DFT results

Q: What does r2SCAN give for NdP₃O₉·3H₂O (space group P6̄, no. 174) (remark: 4f levels left out)?
A: The theoretical band gap is 6.14 eV.

Task: estimate the r2SCAN+rVV10 result for NiAl2S4 (space group R-3m).
Answer: theoretical band gap 1.17 eV